DFT results

1. iron diselenide (space group No. 194): PBE+D3(BJ) volume of the conventional unit cell (Z = 2) 109.3 Å³
2. Hf2NiAsP (space group P63/mmc): DFT-r2SCAN unit cell volume 162.4 Å³, number of formula units Z 2, volume per atom 16.24 Å³
3. SrCr3(P2O7)2 (space group P21/c): r²SCAN+U conventional cell volume 546.0 Å³, number of atoms in the cell 44
4. PbCdCs₂H₆ (space group No. 225): PBEsol+D3 volume of the unit cell 657.0 Å³, number of atoms in the cell 40
5. minium (red lead): HSE06+D3 volume of the unit cell 502.3 Å³, number of formula units Z 4
6. Pt₇Ge₃Si (space group No. 187): SevenNet-l3i5 (machine-learned potential) unit cell volume 178.5 Å³, number of atoms in the cell 11
7. Ag₅Pd₂ (space group No. 15): DFT-r2SCAN unit cell volume 463.0 Å³, number of formula units Z 4, volume per atom 16.54 Å³
8. rocksalt zirconium carbide: MS0 volume of the unit cell 104.3 Å³, number of atoms in the cell 8